First-principles data

With DFT-r2SCAN, we obtain for the a-HfSiO4–Rh interface (remark: a learned potential made the glass) a work function of the parted electrode of 4.76 eV and a unrelaxed work of separation of 0.957 J/m².
With DFT-r2SCAN, we obtain for AgSnF6 in P-1 an energy above hull of 0.0 meV/atom, a cohesive energy of 3.60 eV/atom, a density of 4.86 g/cm³ and a formation energy with spin-orbit coupling of -2.168 eV/atom.